{"formula": "MgF2", "sg": "I41/amd", "xc": "r2SCAN shifted to the HSE06 gap", "onset of direct absorption at 1 per μm [eV]": 9.79, "computed onset above band gap [eV]": 0.33, "onset of direct absorption at 10 per μm [eV]": 10.12, "direct absorption at 589 nm [per μm]": 0.00, "efficiency of an ideal solar cell 0.5 μm thick by direct absorption [%]": 0.0}
{"formula": "Rb2Pb2Se2S", "sg": "C2/m", "xc": "r2SCAN shifted to the HSE06 gap+SOC", "refractive index at long wavelengths": 2.61, "electronic permittivity": 6.80, "refractive index at 589 nm": 3.01, "birefringence at long wavelengths": 0.636, "birefringence at 589 nm": 1.156, "onset of direct absorption at 1 per μm [eV]": 1.52}
{"formula": "Ag2ZrF7", "sg": "P2_1/c", "xc": "r2SCAN+rVV10", "computed band gap [eV]": 0.0}
{"formula": "cubic BaFeO3", "sg": "Pm-3m", "xc": "PBEsol+DMFT", "largest lasting moment of a d shell in the paramagnet [μB]": 3.810, "largest instantaneous moment of a d shell [μB]": 3.965}
{"formula": "Zr2Au3Al5", "sg": "Cmc2_1", "xc": "r²SCAN", "states at the Fermi level per eV per atom of its element (Zr 4d)": 0.84, "states at the Fermi level per eV per atom of its element (Au 5d)": 0.066, "states at the Fermi level per eV per atom of its element (Al 3p)": 0.095}
{"formula": "Mo3W5", "sg": "C2", "xc": "DFT-LDA", "computed band gap [eV]": 0.0}
{"formula": "ZrRh3(100)/MgSe(100) interface", "xc": "r2SCAN+rVV10 with HSE06 band edges", "remark": "this method failed a lab check: a barrier's change between two metals on one substrate", "electron barrier [eV]": -0.10, "hole barrier [eV]": 2.64}
{"formula": "CuBSe2", "sg": "C2/m", "xc": "r²SCAN", "remark": "without LO-TO splitting", "highest zone-center phonon frequency [cm⁻¹]": 1030}